First-principles data

- In4GaBN6 (Cm, #8): GFN1-xTB (tight binding) conventional cell volume (24 atoms) 338.1 Å³, volume per atom 14.09 Å³
- Be3Ti5Ta2N9 (R3m): r²SCAN conventional cell volume (hexagonal axes, Z = 3) 516.4 Å³
- Zr2NbN3 (P-3m1): DFT-LDA conventional cell volume (Z = 1) 67.44 Å³
- Tl3TaS4 (I-43m): OFR2 conventional cell volume 445.8 Å³, number of atoms in the cell 16, volume per atom 27.86 Å³
- PdAgO2 (P2/m, #10): r²SCAN conventional cell volume 105.6 Å³, number of formula units Z 2
- WC-type vanadium monocarbide: GGA-PBE conventional cell volume 18.58 Å³, number of atoms in the cell 2, volume per atom 9.289 Å³
- YScCSe (P-3m1, #164): HSE conventional cell volume 145.6 Å³, number of atoms in the cell 8
- hcp palladium: PET-OMAD-S (machine-learned potential) conventional cell volume 29.20 Å³, number of atoms in the cell 2, volume per atom 14.60 Å³
- AlNbC2 (P3m1): PET-OMat-S (machine-learned potential) conventional cell volume 147.3 Å³, number of formula units Z 3
- BaNiZnGe2 (F222): DFT-LDA conventional cell volume 382.7 Å³, number of formula units Z 4
- beta-Ti3Au (Pm-3n, #223): PET-OMAD-S (machine-learned potential) conventional cell volume (8 atoms) 127.9 Å³
- Sc2RuAl (Fm-3m, #225): r²SCAN conventional cell volume (16 atoms) 283.2 Å³, volume per atom 17.70 Å³
- Al3P2As (I-4m2, #119): GFN1-xTB (tight binding) conventional cell volume 257.6 Å³, number of formula units Z 2
- La3Ga5SnO14 (P321, #150): r²SCAN conventional cell volume (23 atoms) 306.8 Å³
- LaHfCoSi (Pmm2): r²SCAN conventional cell volume 1702 Å³, number of atoms in the cell 80
- SnSi7 (R3m): DFT-LDA conventional cell volume (hexagonal axes) 516.2 Å³, number of formula units Z 3
- Heusler YCu2In: GGA-PBEsol conventional cell volume 279.5 Å³, number of formula units Z 4
- rutile-type tantalum dioxide: GGA-PBEsol conventional cell volume (Z = 2) 69.62 Å³, volume per atom 11.60 Å³
- IrAg3N (Pm-3m, #221): GGA-PBEsol conventional cell volume 72.20 Å³, number of atoms in the cell 5
- Hf2CoPt (Cmcm): r²SCAN conventional cell volume (Z = 4) 279.7 Å³, volume per atom 17.48 Å³
- ordered Mg0.5Cd0.5 (Pm-3m, #221): PBEsol+U conventional cell volume 41.17 Å³, number of atoms in the cell 2, volume per atom 20.59 Å³
- Ti4Ru (I4/m, #87): GGA-PBEsol conventional cell volume 155.3 Å³, number of atoms in the cell 10
- hcp rhodium metal (P6_3/mmc, #194): DFT-LDA conventional cell volume 26.79 Å³, number of atoms in the cell 2
- TiSnSi2Se6 (P-31c): r2SCAN+rVV10 conventional cell volume 496.6 Å³, number of atoms in the cell 20, volume per atom 24.83 Å³